Q: What does r2SCAN+DMFT at 600 K give for Na1 Ni4 O8 (#63)?
A: The magnetic-ion contribution to the states at the poorer edge of the DMFT gap (0 if there is no gap or a wide band sets it) is 16 %.

Task: estimate the r2SCAN+rVV10 result for Bi1 Ca1 (#12).
Answer: plasma frequency 2.56 eV, rms Fermi velocity ⟨v_F²⟩^(1/2) 6.46 ×10⁵ m/s, ρ·λ 51.9 ×10⁻¹⁶ Ω m², minimum plasma frequency 1.41 eV, highest plasma frequency ω_p in any direction 3.45 eV and ρλ product along the best axis 30.7 ×10⁻¹⁶ Ω m²

Q: What does r²SCAN give for La5 N1 O2 S4 (#12)?
A: The elastic constant C11 is 145 GPa, the elastic constant C12 is 60.0 GPa, the elastic constant C13 is 50.2 GPa, the elastic constant C22 is 149 GPa, the elastic constant C23 is 61.4 GPa and the elastic constant C33 is 111 GPa.

Q: What does r2SCAN+U give for KFeSiO4 (P63)?
A: The conduction-band effective mass is 26.00 m0.